DFT results

Crystal  Space group  Case  Theory  Remark  Result
TlDyTe2  R-3m  -  HSE  -  undoped Seebeck coefficient at 600 K 275 uV/K; undoped Seebeck coefficient at 900 K 162 uV/K
Sc6IrTe2  P-62m  -  r²SCAN  -  bulk modulus B 78 GPa
Ca6Mg5Al  Immm  -  r²SCAN  -  dip position in the reflection spectrum 620 nm; minimum reflectance of the dip 58 %
GdPtAl  Pnma  -  r²SCAN  -  magnitude of m_s(Gd) with SOC 7.06 μB
Ba3Rh2WO9  P63/mmc  -  r²SCAN  -  energy separation ΔE to the next valence band 0.00 eV
ZrVNi  Amm2  neutral nickel vacancy (Vac_Ni) (next to 2 Ni, 4 V and 6 Zr), 36-atom supercell, elemental reference states  GGA-PBEsol  -  E_form 3.04 eV
Y3Au3Sb4  I-43d  electrons as charge carriers  r2SCAN with spin–orbit coupling  The undoped crystal's own electrons and holes change the coefficient by 10 μV/K or more up to 10¹⁸ per cm³ at 600 K and up to 10¹⁹ at 900 K, and the second set's often at heavier doping and lower temperature too. Those values hang on the gap, and on giving electrons and holes the same relaxation time. r2SCAN usually makes a gap too narrow. HSE06 gives these bands a gap of 0.86 eV  Seebeck coefficient α for a doping density of 1e+18/cm³ at 900 K -344 uV/K; Seebeck coefficient α for a doping density of 1e+19/cm³ at 900 K -405 uV/K; Seebeck coefficient α for a doping density of 1e+20/cm³ at 900 K -246 uV/K; Seebeck coefficient α for a doping density of 1e+21/cm³ at 900 K -82 uV/K
LiZr8CoPd8Pb8  P-42m  -  r²SCAN  -  volume 21.0 Å³ per atom